Simulation summary

Task: estimate the HSE06 result for the (001) facet of triclinic AgBi3O2(PO4)2 (P1) (outermost layer O, subsurface BiO, from the bulk band edges).
Answer: surface electron affinity 3.37 eV